1. Ga₂NAs (P4̄m2): LDA cell volume 126.8 Å³, number of atoms in the cell 8
2. BaLaTe₂ (P6₃/mmc): r2SCAN+rVV10 volume of the unit cell (Z = 2) 301.4 Å³, volume per atom 37.68 Å³
3. TiTaRu₂ (P4/mmm): PBEsol cell volume V 59.09 Å³, number of formula units Z 1
4. LuNb₂Al₄ (I4/mmm): vdW-DF2 unit cell volume (14 atoms) 266.0 Å³, volume per atom 19.00 Å³
5. CaThF₆ (Fm3̄m): HISS unit cell volume 726.9 Å³, number of atoms in the cell 32
6. ZrNbCO (P4/mmm): r2SCAN conventional cell volume (Z = 1) 46.78 Å³, volume per atom 11.70 Å³
7. TiC (P63/mmc): PET-OMAD-S (machine-learned potential) unit cell volume (4 atoms) 47.84 Å³, volume per atom 11.96 Å³
8. Th₂SnS₅ (Pbam): r2SCAN+rVV10 unit cell volume 368.3 Å³, number of formula units Z 2
9. Cu₃AgO₂ (R3̄m): MACE-MPA-0 (machine-learned potential) conventional cell volume (hexagonal axes) 261.7 Å³, number of atoms in the cell 18, volume per atom 14.54 Å³
10. YZr2Au4Zn (R-3m): PBEsol conventional cell volume (hexagonal axes) 464.9 Å³, number of formula units Z 3
11. A-type Y2O3 (P-3m1): LDA volume of the conventional unit cell (Z = 1) 64.52 Å³
12. SrMg₅Bi₄ (P3̄m1): rMS-RPBEl unit cell volume 308.0 Å³, number of formula units Z 1
13. Na₂CdSiSe₄ (I4̄): r2SCAN unit cell volume 445.3 Å³, number of formula units Z 2
14. In₂Ga₂Al₃Sb₇ (I4̄m2): PBE conventional cell volume (28 atoms) 902.4 Å³
15. Sr₂Pt (Pnma): r2SCAN conventional cell volume (Z = 4) 462.2 Å³
16. V5Ge3 (I4/mcm): PBEsol volume of the conventional unit cell 428.2 Å³, number of formula units Z 4, volume per atom 13.38 Å³